Computed values

- sodium palladium sulfide (Na2PdS6) (I4/m): r2SCAN+rVV10 conventional cell volume (Z = 4) 789.8 Å³
- WNi2Pt2 intermetallic (C2/m): PET-OMat-S (machine-learned potential) conventional cell volume (10 atoms) 137.2 Å³
- NiBi2SiS6 (P1): r2SCAN+rVV10 conventional cell volume 1865 Å³, number of atoms in the cell 80
- copper manganese fluoride (Cu2MnF6) (P21/c): r2SCAN+U conventional cell volume 214.2 Å³, number of formula units Z 2
- Sn2Pb2S2TeSe (Pmm2): DFT (PBE) conventional cell volume 480.9 Å³, number of formula units Z 2, volume per atom 30.06 Å³
- thallium strontium zinc sulfide (Tl2SrZn2S4) (C2/m): DFT (r2SCAN) conventional cell volume 459.8 Å³, number of atoms in the cell 18
- wurtzite-derived orthorhombic zinc tin nitride (Pna21): DFT (PBEsol) conventional cell volume (Z = 4) 220.1 Å³
- Mg2MnC3N6 (P-3m1): DFT (r2SCAN) conventional cell volume 132.5 Å³, number of atoms in the cell 12
- tantalum copper selenide (TaCuSe2) (P63mc): HISS conventional cell volume 148.2 Å³, number of atoms in the cell 8
- strontium niobium hafnium oxide (Sr3NbHf2O9) (P4/mmm): SevenNet-l3i5 (machine-learned potential) conventional cell volume 210.7 Å³, number of formula units Z 1
- Ga4N2PAs (Pm): DFT (PBEsol) conventional cell volume 128.5 Å³, number of formula units Z 1
- In4AlSb5 (I-4): SevenNet-0 (machine-learned potential) conventional cell volume 705.2 Å³, number of formula units Z 2